Computed values

Formula & Symmetry & Functional & Result \\
\hline
Ca$_2$CoC & #122 & r²SCAN & hull distance 84 meV atom⁻¹; cohesive energy of the solid 4.16 eV atom⁻¹; total density of states (TDOS) at E$_F$ 0.12 per eV per atom; Sommerfeld constant without mass enhancement 1.16 mJ/(mol K²); calculated density 2.81 g/cc \\
Ni$_5$Ir & #65 & r²SCAN & hull distance 23 meV atom⁻¹; cohesive energy of the solid 5.05 eV atom⁻¹; total density of states (TDOS) at E$_F$ 1.14 per eV per atom; Sommerfeld constant without mass enhancement 16.20 mJ/(mol K²); calculated density 11.92 g/cc; ΔE$_f$ with SOC 0.011 eV atom⁻¹ \\
BaCaAg4In2 & R-3m & r²SCAN & hull distance 77 meV atom⁻¹; cohesive energy of the solid 2.84 eV atom⁻¹; total density of states (TDOS) at E$_F$ 0.58 per eV per atom; Sommerfeld constant without mass enhancement 10.88 mJ/(mol K²); calculated density 6.68 g/cc \\
Mg2Pt2Ga3 & C2/m & r²SCAN & hull distance 5 meV atom⁻¹; cohesive energy of the solid 4.02 eV atom⁻¹; total density of states (TDOS) at E$_F$ 0.25 per eV per atom; Sommerfeld constant without mass enhancement 4.13 mJ/(mol K²); calculated density 9.01 g/cc; ΔE$_f$ with SOC -0.680 eV atom⁻¹ \\
YPd$_3$Si & #99 & r²SCAN & hull distance 54 meV atom⁻¹; cohesive energy of the solid 5.11 eV atom⁻¹; total density of states (TDOS) at E$_F$ 0.53 per eV per atom; Sommerfeld constant without mass enhancement 6.25 mJ/(mol K²); calculated density 8.22 g/cc \\
BaSr2Ca2 & P4/mbm & r²SCAN & hull distance 57 meV atom⁻¹; cohesive energy of the solid 1.91 eV atom⁻¹; total density of states (TDOS) at E$_F$ 0.96 per eV per atom; Sommerfeld constant without mass enhancement 11.30 mJ/(mol K²); calculated density 2.40 g/cc \\
Fe$_2$CoZnC & #12 & r²SCAN & hull distance 219 meV atom⁻¹; cohesive energy of the solid 4.51 eV atom⁻¹; total density of states (TDOS) at E$_F$ 0.37 per eV per atom; Sommerfeld constant without mass enhancement 4.40 mJ/(mol K²); calculated density 7.48 g/cc \\
MnZn & P4/nmm & r²SCAN & hull distance 48 meV atom⁻¹; cohesive energy of the solid 2.41 eV atom⁻¹; total density of states (TDOS) at E$_F$ 0.40 per eV per atom; Sommerfeld constant without mass enhancement 1.88 mJ/(mol K²); calculated density 6.99 g/cc \\
Li$_3$Cr$_2$PaTe$_6$ & #12 & r2SCAN+rVV10 & hull distance 31 meV atom⁻¹; cohesive energy of the solid 3.69 eV atom⁻¹; total density of states (TDOS) at E$_F$ 0.29 per eV per atom; Sommerfeld constant without mass enhancement 8.3 mJ/(mol K²); calculated density 6.12 g/cc; ΔE$_f$ with SOC -0.839 eV atom⁻¹ \\
ScNi$_5$In$_7$ & #44 & r²SCAN & hull distance 113 meV atom⁻¹; cohesive energy of the solid 3.58 eV atom⁻¹; total density of states (TDOS) at E$_F$ 0.58 per eV per atom; Sommerfeld constant without mass enhancement 17.8 mJ/(mol K²); calculated density 8.52 g/cc \\
Mn$_2$Pd$_8$Ga & #71 & r²SCAN & hull distance 99 meV atom⁻¹; cohesive energy of the solid 4.17 eV atom⁻¹; total density of states (TDOS) at E$_F$ 0.46 per eV per atom; Sommerfeld constant without mass enhancement 11.9 mJ/(mol K²); calculated density 10.25 g/cc \\
Mg$_2$Zr$_3$Rh$_3$ & #193 & r²SCAN & hull distance 11 meV atom⁻¹; cohesive energy of the solid 5.25 eV atom⁻¹; total density of states (TDOS) at E$_F$ 0.75 per eV per atom; Sommerfeld constant without mass enhancement 14.16 mJ/(mol K²); calculated density 7.24 g/cc \\